Simulation summary

Sr4Ta2O9 (P-3c1) | r2SCAN | Pugh's ductility index (B/G): 2.53 | longitudinal wave velocity: 5.12 km s⁻¹ | transverse acoustic velocity: 2.61 km s⁻¹ | average acoustic velocity: 2.92 km s⁻¹ | characteristic Debye temperature Θ: 351 K | lower limit of lattice thermal conductivity: 0.93 W/mK
LaY2Se4 (lanthanum yttrium selenide) (Cmcm, #63) | r2SCAN+rVV10 (remark: metallic, and in good metals electrons carry most of the heat) | Pugh's ductility index (B/G): 2.13 | longitudinal wave velocity: 4.46 km s⁻¹ | transverse acoustic velocity: 2.40 km s⁻¹ | average acoustic velocity: 2.67 km s⁻¹ | characteristic Debye temperature Θ: 266 K | lower limit of lattice thermal conductivity: 0.57 W/mK